Computed values

formula; symmetry; case; method; result
orthorhombic Cd5Pt; #65; constrained to the PtAu5 lattice; r²SCAN; lowest optical phonon at the zone centre (negative if imaginary) 91.16 cm⁻¹
trigonal HfLuO6Sb; #149; -; r2SCAN+D3(BJ)-ATM; "lowest optical phonon at the zone centre (negative if imaginary) 83.39 cm⁻¹; mean electronic relative permittivity 3.920; long-wavelength refractive index (mean over directions) 1.980; birefringence (extraordinary less ordinary index) -0.163"
monoclinic C2H6O6; #14; under 1.5 GPa; rVV10; lowest optical phonon at the zone centre (negative if imaginary) 69.93 cm⁻¹
Ga2Al3As3Sb2; Imm2; -; HSE; lowest optical phonon at the zone centre (negative if imaginary) 55.40 cm⁻¹